r2SCAN with HSE06 band edges gives a Ni substitutional on Zn in Zn4Se3S (#160) (site 3a at 0 0 0.25, in the growth that favours it most) a defect formation enthalpy with the Fermi energy at midgap of 0.43 eV.
HSE06 + spin-orbit coupling predicts that conduction electrons in MoZrO5 (#15) has a maximum power factor divided by relaxation time at 300 K of 6.8 ×10¹⁰ W/(m K² s), a maximum power factor divided by relaxation time at 600 K of 18 ×10¹⁰ W/(m K² s) and a maximum power factor divided by relaxation time at 900 K of 24 ×10¹⁰ W/(m K² s).
DFT-PBEsol gives Hg3BeTe4(100) surface (#121) (9.4 Å film) a surface EA of 4.73 eV.
DFT-r2SCAN gives Sn4SO7 (R3) an E_f of -1.46 eV atom⁻¹.
As measured, PbMg2 (Fm-3m) has a Debye temperature of 274 K. DFT-r2SCAN gives antifluorite PbMg2 a bulk/shear modulus ratio of 1.28, a compressional wave velocity of 4.01 km s⁻¹, a shear wave velocity of 2.48 km s⁻¹, a vm of 2.74 km s⁻¹, a characteristic Debye temperature Θ of 273 K and a lower limit of lattice thermal conductivity of 0.56 W/m-K.
DFT-r2SCAN gives Na2Cu5Si4O14 (P-1) a dNN(Si–O) of 1.61 angstrom, a dNN(Cu–O) of 1.87 angstrom and a dNN(Na–O) of 2.32 angstrom.
r2SCAN+rVV10 predicts that a Ba(110)/N-terminated Ta2N(11−21) (ε-Fe2N type) stack has a work of separation W_sep of 1.56 J/m^2, an adhesion work (no more than twice the surface energy of the metal) of 0.80 J/m^2, an equilibrium contact angle of 0 degrees and a film–substrate separation of 1.73 angstrom.
DFT-r2SCAN gives PtRhNiCr (#47) a product of resistivity and electron mean free path along the least favourable axis of 7.52 ×10⁻¹⁶ Ω m² and a charge-current spin polarization Pj of 50 %.
DFT-r2SCAN gives AlAu4Ag3 (#123) a 450 nm reflectance of 68 %, a 550 nm reflectance of 83 %, a 633 nm reflectance of 82 % and a 650 nm reflectance of 82 %.
DFT-r2SCAN predicts that Au3CuCa6 (#11) has a g(EF) of 0.67 per eV per atom.
r2SCAN with HSE06 band edges gives a vacancy on the As sublattice in Ga27As26N (#1) (site 1a at 0.87 0.5 0.22) a trap level Et − Ev (+/-) of 0.61 eV and a trap depth Ec − Et (+/-) of 0.46 eV.
DFT-r2SCAN gives TcRb2Cl2F4 (#12) a Vzz at the F nucleus of 11.1 ×10²¹ V/m² and an EFG asymmetry parameter η at the F site of 0.10.
r2SCAN+rVV10 gives cubic antiperovskite SnBa3O(100) surface (top layer BaSn, then Ba2O) a work function of 2.99 eV.
r2SCAN + spin-orbit coupling predicts that electrons in ZrGe2F8 (C2/m) has a S at carrier concentration 1e+18 cm⁻³ and T = 300 K of -712 μV/K, a S at carrier concentration 1e+19 cm⁻³ and T = 300 K of -513 μV/K, a S at carrier concentration 1e+20 cm⁻³ and T = 300 K of -315 μV/K and a S at carrier concentration 1e+21 cm⁻³ and T = 300 K of -121 μV/K.
r2SCAN with HSE06 band edges gives K on Er's site in K4Er3ScO8 (R-3m) (remark: further charges may be stable; 4f levels left out) a trap level Et − Ev (-/2-) of 1.72 eV and a trap depth Ec − Et (-/2-) of 3.78 eV.
DFT-HSE06 gives C10H13BrO2 (#4) a calculated minimum direct band gap of 4.42 eV and a calculated Eg^SOC of 4.39 eV.
DFT-r2SCAN predicts that Mg13TeS12 (#12) has an atomic volume of 18.3 Å3/atom.
DFT-r2SCAN predicts that Ir2Mg3Sr2 (#12) has an atomic volume of 23.7 Å3/atom.
DFT-r2SCAN gives InNi2Ca6 (#71) a dNN(Ni–Ni) of 2.28 angstrom, a dNN(Ca–Ni) of 2.90 angstrom and a dNN(Ca–In) of 3.20 angstrom.
DFT-PBEsol gives α-Al3Y a line resistivity at 8 nm linewidth and 300 K (square cross-section) of 19.2 μΩ·cm.
DFT-r2SCAN predicts that zircon-type VTmO4(110) surface (top layer 2 O, then TmV, from the bulk band edges) (remark: 4f levels left out) has a surface EA of 4.97 eV.
DFT-r2SCAN predicts that TaO5As (#85) has an electronic band gap at the r2SCAN level without SOC of 4.16 eV.
r2SCAN+rVV10 gives Al(111) on an YH2(111) substrate a work of separation W_sep of 1.46 J/m^2, a shortest interatomic distance across the interface of 2.09 angstrom and a work function difference (Al minus YH2) of 1.19 eV.
DFT-r2SCAN gives Ir4NiY2Ge3 (#115) an unscreened plasma frequency of 2.78 eV, a root-mean-square Fermi velocity of 3.27 ×10⁵ m/s, an electrical resistivity times electron MFP of 22.0 ×10⁻¹⁶ Ω m², a lowest Drude plasma frequency of 1.53 eV, a plasma frequency along the direction where it is highest of 3.23 eV and a ρλ along the most favorable axis of 16.4 ×10⁻¹⁶ Ω m².